Computed values

At the MACE-MPA-0+D3(BJ) (machine-learned potential) level, Sn2S3Se (Pmc21) shows a unit-cell volume of 275.4 Å³ and a number of formula units Z of 2.

At the optPBE-vdW level, NiSi (Pmmn) shows a unit-cell volume of 47.75 Å³, a number of formula units Z of 2 and a volume per atom of 11.94 Å³.